Calculated properties

Al2TaC3 (P-3m1), +2% biaxial strain in the (10-10) plane by MACE-MPA-0 (machine-learned potential) => softest optical mode frequency at q = 0 (negative if unstable) 59.94 1/cm
YSc3Zr2N6 (No. 12) by r²SCAN (remark: metallic, and in good metals electrons carry most of the heat) => Pugh's ductility index (B/G) 1.34, speed of sound (longitudinal) 8.82 km/s, transverse sound velocity 5.39 km/s, mean sound velocity vm 5.96 km/s, Debye temperature 772 K, minimum lattice contribution to the thermal conductivity 2.1 W/(m·K)